Calculated properties

Formula	Space group	Case	Theory	Remark	Density of electronic states g(E) within roughly 0.2 eV on either side of the Fermi level [states/eV per atom]
Hf3Ti3CoSeS	P-6	biaxially strained by +1.6% in the (0001) plane	WC	-	0.621
In7Te	Fm-3m	+0.8% [111] uniaxial strain	LDA	doubtful: the k-mesh, or the interpolation on it, may be too coarse	0.380
SrCu3 (11-20) surface	R-3m	slab thickness = 8.3 Å	r2SCAN+D3(BJ)	-	0.380
AgCuSn4	P4/mmm	-	HSE06	-	0.388